| Formula | Space group | System | Functional | Result |
|---|---|---|---|---|
| Cs2Mn(AsO4)(CO3) | P21/m | - | HSE06 | size of the largest magnetic moment inside any manganese atomic sphere 3.32 μ_B |
| AuSbTe | C2/c | - | vdW-DF3-opt1 | calculated band-gap energy 0.24 eV |
| AlBiTe | Pnma | - | mBEEF | median optical transition energy E_med 3.588 eV |
| Mg3Zr | Pm-3m | - | r2SCAN | optical reflectivity R at 450 nm 43 %; optical reflectivity R at 550 nm 42 %; optical reflectivity R at 633 nm 48 %; optical reflectivity R at 650 nm 47 % |
| Sr2NiAuN | P4/mmm | - | r2SCAN | magnitude of CQ(Ni) 6.28 MHz; highest nuclear quadrupole resonance frequency of nickel 3.14 MHz; N-site Vzz -1.80 ×10²¹ V/m²; electric field gradient asymmetry η at the nitrogen nucleus 0.00; magnitude of CQ(N) 0.890 MHz; highest nuclear quadrupole resonance frequency of nitrogen 0.667 MHz |
| PtScF6 | P-1 | - | r2SCAN | VB1–VB2 splitting in the spin channel of the VBM 0.88 eV |
| CaWO4 | P2/c | - | HSE06 | calculated minimum direct band gap 5.14 eV; calculated SOC-corrected band gap 4.95 eV; calculated SOC-corrected minimum direct gap 5.12 eV |
| (011) Ba3SrMo4O16 surface | P1 | 2 O termination above 2 O and BaSrMo2, from the bulk band edges | HSE06 | surface electron affinity (EA) 2.74 eV |